Calculated properties

Q: What does r2SCAN give for Mn8CoGa (Pc)?
A: The crystal density is 6.73 g/cm³, the energy of cohesion is 3.43 eV atom⁻¹ and the DOS at the Fermi level is 0.61 per eV per atom.

Q: What does r2SCAN give for Ta3WH4 (P2/m)?
A: The calculated bandgap is 0.00 eV.

Task: estimate the HSE06 result for NaPSeS2 (P21).
Answer: calculated minimum vertical gap between the valence and conduction bands 3.54 eV

Q: What does PET-OMat-S (machine-learned potential) give for β-LiAg (Pm-3m) (under biaxial strain of +1% in the (110) plane)?
A: The strain energy per atom is 0.716 meV/atom and the mean biaxial stress (tension positive) is 0.702 GPa.

Q: What does LAK give for TiSiC2 (P3m1) (remark: doubtful: it includes the strain energy of another functional's geometry)?
A: The formation energy per atom is -0.18 eV atom⁻¹.

Q: What does revPBE+D3(BJ) give for zinc silicon nitride (ZnSiN2) (R3m) (under biaxial strain of -3% in the (0001) plane)?
A: The atomic volume is 10.0 Å^3/atom.

Task: estimate the r2SCAN+rVV10, for the best-conducting or the mean polarisation result for InTiS2 (R-3m).
Answer: E_pl of the lowest plasmon mode (best-conducting or average polarization) 7.84 eV

Task: estimate the HSE06@PBE result for hexagonal lanthana (under biaxial strain of +2.4% in the (0001) plane).
Answer: calculated bandgap 5.44 eV
Experimentally, unstrained La2O3 (P-3m1) has a band gap of 6.0 eV.

Q: What does r2SCAN give for manganese(II) oxide (MnO) (P-1)?
A: The formation energy per atom is -1.74 eV atom⁻¹.
Experiment gives MnO (cubic, Fm-3m) a formation enthalpy of -385 kJ/mol, or -2 eV/atom (298 K).

Q: What does r2SCAN+rVV10, for the best-conducting or the mean polarisation give for K8OF3 (R-3m)?
A: The photon energy at which the imaginary part of the interband dielectric function reaches 1 (highest-conductivity polarization or polarization average) is 9.54 eV and the E_pl of the lowest plasmon mode (best-conducting or average polarization) is 2.11 eV.

Q: What does r2SCAN+rVV10 give for Cr5O9Cl6 (R3)?
A: The total magnetic moment per atom is 0.00 μ_B/atom.

Q: What does revTPSS give for Al7As4Sb3 (R3m)?
A: The hole eff. mass (directional harmonic avg.) is 0.279 m_e.